DFT results

Crystal	Space group	Functional	Result
orthorhombic Mo3RuSi8	#65	PBEsol	volume of the unit cell (24 atoms) 359.4 Å³; volume per atom 14.98 Å³
HfMn3Mg8	P3m1	MACE-MPA-0 (machine-learned potential)	volume of the unit cell (Z = 1) 255.5 Å³
Hg4OF6	Fd-3m	r²SCAN	volume of the unit cell 1360 Å³; number of formula units Z 8
defect chalcopyrite Ga2HgSe4	-	r2SCAN+rVV10	volume of the unit cell (14 atoms) 357.1 Å³
monoclinic As2O3	#9	r2SCAN+rVV10	volume of the unit cell 636.0 Å³; number of formula units Z 8
tetragonal Zn2SiGeP4	#82	LDA	volume of the unit cell 299.8 Å³; number of atoms in the cell 16
hexagonal AlYLa	#187	r²SCAN	volume of the unit cell 172.3 Å³; number of formula units Z 2
rhombohedral Al2GaB2As5	#160	PET-MAD-S 1.6 (machine-learned potential)	volume of the unit cell (hexagonal axes) 572.6 Å³; number of atoms in the cell 30
Cu2CdSiTe4	Pmn21	PBEsol	volume of the unit cell 438.8 Å³; number of formula units Z 2
ZnSc5S8	F-43m	r²SCAN	volume of the unit cell (56 atoms) 1194 Å³
C12H4I4Te2S4	P-1	vdW-DF2	volume of the unit cell (26 atoms) 566.2 Å³
monoclinic Bi2Ge2O7	#12	PBEsol	volume of the unit cell 326.4 Å³; number of atoms in the cell 22; volume per atom 14.84 Å³